r2SCAN+U run on MoTaMg2O6 (R3) finished: elastic constant (C15) = -18.4 GPa
r2SCAN run on ZrNi6Zn5 (P2/m) finished: elastic constant (C46) = 22.2 GPa
r2SCAN+rVV10 run on HfTeSe (C2/m) finished: elastic constant (C44) = 32.2 GPa, elastic constant (C55) = 18.9 GPa, elastic constant (C66) = 19.0 GPa, elastic constant (C15) = -1.4 GPa, elastic constant (C25) = -6.7 GPa, elastic constant (C35) = -23.1 GPa
r2SCAN run on Al3Pt2Sr (C2/m) finished: elastic constant (C46) = -1.3 GPa
r2SCAN run on LaBaON (Pca21) finished: elastic constant (C11) = 98.7 GPa, elastic constant (C12) = 79.5 GPa, elastic constant (C13) = 61.3 GPa, elastic constant (C22) = 95.7 GPa, elastic constant (C23) = 58.9 GPa, elastic constant (C33) = 58.2 GPa
r2SCAN run on Ru3NiP8 (P2/m) finished: elastic constant (C11) = 367 GPa, elastic constant (C12) = 155 GPa, elastic constant (C13) = 93.8 GPa, elastic constant (C22) = 242 GPa, elastic constant (C23) = 72.1 GPa, elastic constant (C33) = 443 GPa
r2SCAN run on SnSc2YC (P4/mmm) finished: elastic constant (C11) = 216 GPa, elastic constant (C12) = 52.7 GPa, elastic constant (C13) = 35.6 GPa, elastic constant (C33) = 212 GPa, elastic constant (C44) = 66.6 GPa, elastic constant (C66) = 90.2 GPa
r2SCAN+rVV10 run on RhS2O6F2 (P-1) finished: elastic constant (C44) = 16.5 GPa, elastic constant (C55) = 15.5 GPa, elastic constant (C66) = 18.1 GPa, elastic constant (C14) = 9.4 GPa, elastic constant (C15) = 2.8 GPa, elastic constant (C16) = -1.6 GPa
r2SCAN+U run on IrFeNa2O6 (Cm) finished: elastic constant (C44) = 44.7 GPa, elastic constant (C55) = 84.7 GPa, elastic constant (C66) = 58.1 GPa, elastic constant (C15) = 4.2 GPa, elastic constant (C25) = -18.0 GPa, elastic constant (C35) = -13.1 GPa
r2SCAN+rVV10 run on Rb2SBr6 (Fm-3m) finished: elastic constant (C11) = 27.1 GPa, elastic constant (C12) = 14.0 GPa, elastic constant (C44) = 13.2 GPa
r2SCAN run on W2CuBiO8 (P-1) finished: elastic constant (C44) = 52.0 GPa, elastic constant (C55) = 54.3 GPa, elastic constant (C66) = 49.5 GPa, elastic constant (C14) = 10.8 GPa, elastic constant (C15) = 15.4 GPa, elastic constant (C16) = -9.0 GPa
r2SCAN run on SnRh4Ge3 (Pm) finished: elastic constant (C44) = 63.3 GPa, elastic constant (C55) = 71.7 GPa, elastic constant (C66) = 96.0 GPa, elastic constant (C15) = -5.8 GPa, elastic constant (C25) = 0.7 GPa, elastic constant (C35) = 10.4 GPa
r2SCAN run on Ca6O5F (C2/m) finished: elastic constant (C44) = 77.0 GPa, elastic constant (C55) = 77.1 GPa, elastic constant (C66) = 71.6 GPa, elastic constant (C15) = -6.3 GPa, elastic constant (C25) = 8.3 GPa, elastic constant (C35) = 0.9 GPa
r2SCAN run on TiWB2 (Amm2) finished: elastic constant (C11) = 616 GPa, elastic constant (C12) = 176 GPa, elastic constant (C13) = 112 GPa, elastic constant (C22) = 554 GPa, elastic constant (C23) = 143 GPa, elastic constant (C33) = 619 GPa
r2SCAN+U and HSE06 run on YCr3(BO3)4 (R32) finished: elastic constant (C11) = 383 GPa, elastic constant (C12) = 177 GPa, elastic constant (C13) = 117 GPa, elastic constant (C33) = 234 GPa, elastic constant (C44) = 67.7 GPa, elastic constant (C14) = 42.9 GPa
r2SCAN run on La3CoIn (P63/mmc) finished: elastic constant (C11) = 66.9 GPa, elastic constant (C12) = 31.3 GPa, elastic constant (C13) = 25.8 GPa, elastic constant (C33) = 85.4 GPa, elastic constant (C44) = 22.3 GPa
r2SCAN+rVV10 run on La4BiAs2P (P2/m) finished: elastic constant (C44) = 55.1 GPa, elastic constant (C55) = 54.9 GPa, elastic constant (C66) = 41.2 GPa, elastic constant (C15) = -18.0 GPa, elastic constant (C25) = 17.9 GPa, elastic constant (C35) = 0.4 GPa
r2SCAN run on RuTi3O8 (Immm) finished: elastic constant (C44) = 44.3 GPa, elastic constant (C55) = 127 GPa, elastic constant (C66) = 112 GPa
r2SCAN+U run on Mo4Cu3O12 (R-3) finished: elastic constant (C15) = -10.4 GPa
r2SCAN run on Sr2Cu2ZrSe5 (C2/m) finished: elastic constant (C11) = 79.9 GPa, elastic constant (C12) = 34.9 GPa, elastic constant (C13) = 40.9 GPa, elastic constant (C22) = 120 GPa, elastic constant (C23) = 25.8 GPa, elastic constant (C33) = 72.5 GPa
r2SCAN run on FeVNb (Amm2) finished: elastic constant (C44) = 78.5 GPa, elastic constant (C55) = 69.2 GPa, elastic constant (C66) = 80.3 GPa
r2SCAN run on Y2Al3Si2 (C2/m) finished: elastic constant (C46) = 1.4 GPa
r2SCAN+U run on Mn3O4F2 (P-1) finished: elastic constant (C45) = 19.1 GPa, elastic constant (C46) = 2.9 GPa, elastic constant (C56) = 27.5 GPa
r2SCAN run on Y6GeP2Se3 (C2/m) finished: elastic constant (C46) = -8.0 GPa
r2SCAN run on IrBiBa2O6 (P-1) finished: elastic constant (C45) = 3.7 GPa, elastic constant (C46) = 2.6 GPa, elastic constant (C56) = -0.9 GPa
r2SCAN run on CaFeCoP2 (I-4m2) finished: elastic constant (C11) = 273 GPa, elastic constant (C12) = 79.7 GPa, elastic constant (C13) = 58.0 GPa, elastic constant (C33) = 69.2 GPa, elastic constant (C44) = 52.2 GPa, elastic constant (C66) = 122 GPa
r2SCAN+rVV10 run on C2H7N7 (Pnma) finished: elastic constant (C44) = 1.8 GPa, elastic constant (C55) = 15.9 GPa, elastic constant (C66) = 2.0 GPa
r2SCAN+rVV10 run on SnCd2SiAs4 (I-42m) finished: elastic constant (C11) = 82.9 GPa, elastic constant (C12) = 52.2 GPa, elastic constant (C13) = 50.8 GPa, elastic constant (C33) = 96.7 GPa, elastic constant (C44) = 35.5 GPa, elastic constant (C66) = 39.7 GPa
r2SCAN run on BiLi6RbO6 (R-3m) finished: elastic constant (C11) = 160 GPa, elastic constant (C12) = 62.9 GPa, elastic constant (C13) = 40.5 GPa, elastic constant (C33) = 194 GPa, elastic constant (C44) = 54.2 GPa, elastic constant (C14) = 12.8 GPa
r2SCAN+rVV10 run on C3H13CaO11P (P21) finished: elastic constant (C11) = 61.8 GPa, elastic constant (C12) = 20.7 GPa, elastic constant (C13) = 23.4 GPa, elastic constant (C22) = 48.2 GPa, elastic constant (C23) = 26.2 GPa, elastic constant (C33) = 45.4 GPa
r2SCAN run on Y2Ru3Cu (R-3m) finished: elastic constant (C11) = 202 GPa, elastic constant (C12) = 167 GPa, elastic constant (C13) = 92.0 GPa, elastic constant (C33) = 223 GPa, elastic constant (C44) = 42.0 GPa, elastic constant (C14) = 7.9 GPa
r2SCAN run on MoUC2 (Pnma) finished: elastic constant (C44) = 144 GPa, elastic constant (C55) = 167 GPa, elastic constant (C66) = 144 GPa